Simulation summary

## CoZnIn (space group Pmmm)
r2SCAN meta-GGA results
average Bader volume of Co: 14.0 Å^3
average Bader volume of Zn: 16.2 Å^3
average Bader volume of In: 20.8 Å^3

## TaAl₂₈ (space group I-43m)
r2SCAN meta-GGA results
average Bader volume of Ta: 20.6 Å^3
average Bader volume of Al: 16.0 Å^3

## Sr₅La₆Nb₄O₂₄ (space group C2/c)
r2SCAN meta-GGA results
average Bader volume of Sr: 16.1 Å^3
average Bader volume of La: 18.1 Å^3
average Bader volume of Nb: 8.9 Å^3
average Bader volume of O: 14.0 Å^3

## YCu₂Zn₃ (space group P6/mmm)
r2SCAN meta-GGA results
average Bader volume of Y: 15.9 Å^3
average Bader volume of Cu: 15.2 Å^3
average Bader volume of Zn: 15.9 Å^3

## NbMnRuZn (space group F-43m)
r2SCAN meta-GGA results
average Bader volume of Nb: 14.2 Å^3
average Bader volume of Mn: 12.5 Å^3
average Bader volume of Ru: 18.9 Å^3
average Bader volume of Zn: 12.8 Å^3

## LaBeThN₃ (space group P2₁/m)
r2SCAN meta-GGA results
average Bader volume of La: 19.5 Å^3
average Bader volume of Be: 1.7 Å^3
average Bader volume of Th: 20.0 Å^3
average Bader volume of N: 16.7 Å^3

## Rb2Y2Te3S (space group P3m1)
r²SCAN+rVV10 results
average Bader volume of Rb: 29.0 Å^3
average Bader volume of Y: 16.2 Å^3
average Bader volume of Te: 47.9 Å^3
average Bader volume of S: 37.0 Å^3

## brenkite (Ca₂(CO₃)F₂)
r2SCAN meta-GGA results
average Bader volume of Ca: 11.5 Å^3
average Bader volume of C: 2.8 Å^3
average Bader volume of O: 13.6 Å^3
average Bader volume of F: 13.3 Å^3

## Rb(H2SeO3)(HSeO3) (space group P212121)
r2SCAN meta-GGA results
average Bader volume of Rb: 27.1 Å^3
average Bader volume of H: 1.4 Å^3
average Bader volume of Se: 15.5 Å^3
average Bader volume of O: 17.2 Å^3

## NaCl-type thorium monoantimonide
r²SCAN+rVV10 results
average Bader volume of Th: 25.6 Å^3
average Bader volume of Sb: 38.4 Å^3

## Ti₃NiPt₂GaAl₂ (space group Amm2)
r2SCAN meta-GGA results
average Bader volume of Ti: 10.2 Å^3
average Bader volume of Ni: 20.8 Å^3
average Bader volume of Pt: 25.8 Å^3
average Bader volume of Ga: 15.1 Å^3
average Bader volume of Al: 8.3 Å^3

## Ba3BPS7 (space group Pnma)
r²SCAN+rVV10 results
average Bader volume of Ba: 26.5 Å^3
average Bader volume of B: 4.7 Å^3
average Bader volume of P: 9.8 Å^3
average Bader volume of S: 30.4 Å^3

## Y₃PtZn₃ (space group Imm2)
r2SCAN meta-GGA results
average Bader volume of Y: 17.7 Å^3
average Bader volume of Pt: 28.0 Å^3
average Bader volume of Zn: 24.5 Å^3

## Pd₃Cu₂Au₇ (space group Fmmm)
r2SCAN meta-GGA results
average Bader volume of Pd: 15.3 Å^3
average Bader volume of Cu: 11.4 Å^3
average Bader volume of Au: 17.5 Å^3

## ScRhIrZn (space group F-43m)
r2SCAN meta-GGA results
average Bader volume of Sc: 9.1 Å^3
average Bader volume of Rh: 18.0 Å^3
average Bader volume of Ir: 21.2 Å^3
average Bader volume of Zn: 11.3 Å^3